formula; symmetry; theory; result
In5SnSb3Te; C2221; r2SCAN+rVV10; "cell volume V 1410 Å³; number of formula units Z 4"
HfWO5; Cm; PET-OMat-S (machine-learned potential); "cell volume V 204.3 Å³; number of atoms in the cell 14"
Ba4Ti2O7(O2); P4/mmm; r2SCAN+U+rVV10; "cell volume V 224.6 Å³; number of atoms in the cell 15; volume per atom 14.97 Å³"
Ti2PtS4Se2; P3m1; HSE06+D3(BJ); "cell volume V (Z = 1) 169.9 Å³; volume per atom 18.87 Å³"